| Formula | Symmetry | Method | Remark | Energy of formation [eV/atom] |
|---|---|---|---|---|
| As2HgLi4 | P6_3/mmc | r2SCAN | - | -0.63 |
| CaGaN | P4/nmm | SevenNet-l3i5 (machine-learned potential) | - | -0.75 |
| BiMgTl | P4/nmm | WC | doubtful: it includes the strain energy of another functional's geometry | -0.15 |
| CsPd3Sb3Sr | C2/m | r2SCAN+rVV10 | - | -0.70 |
| Cu2Ge2Li5 | P-3m1 | PBE | - | -0.31 |
| O7STe2 | Pmn2_1 | r2SCAN+D4 | - | -1.25 |
| Au3Bi2Cs2Na | R3m | r2SCAN+rVV10 | - | -0.36 |
| H6K2MgRu | Fm-3m | rev-vdW-DF2 | - | -0.20 |
| BNH2 | Cmc21 | r2SCAN+D4 | - | -0.65 |
| Nb2FeCoB2 | Pmc21 | r2SCAN | - | -0.50 |
| GaIn2N3 | Immm | MACE-MPA-0 (machine-learned potential) | - | 0.20 |
| AlSi3Ti2 | Amm2 | r2SCAN | - | -0.55 |
| Li4P2Zn | R3m | HSE06 | - | -0.70 |
| BaPd2S4 | P21/m | r2SCAN+rVV10 | - | -1.01 |
| C3HfTi2 | I4/mmm | PBE | doubtful: it includes the strain energy of another functional's geometry | -0.85 |
| KBe(CO3)F | P3c1 | HSE06 | - | -2.29 |